{"formula": "ordered In0.25Ga0.625Al0.125", "sg": "No. 2", "xc": "r2SCAN meta-GGA", "elastic modulus c24 [GPa]": 0.8, "elastic modulus c25 [GPa]": -0.2, "elastic modulus c26 [GPa]": -3.4, "elastic modulus c34 [GPa]": -11.9, "elastic modulus c35 [GPa]": 10.9, "elastic modulus c36 [GPa]": -5.1}
{"formula": "Sc2Ge2O5", "sg": "No. 164", "xc": "rev-vdW-DF2", "CBM effective mass [m_e]": 0.63}
{"formula": "EuCu2Sn2", "sg": "C2/m", "xc": "r2SCAN meta-GGA", "average Eu Bader charge [e]": 1.35, "average Cu Bader charge [e]": -0.40, "average Sn Bader charge [e]": -0.28}
{"formula": "LiMo2O9As", "sg": "No. 59", "xc": "r2SCAN shifted to the HSE06 gap", "a-axis refractive index at 589 nm": 2.08, "n (E ∥ b, λ = 589 nm)": 2.00, "n (E ∥ c, λ = 589 nm)": 1.88}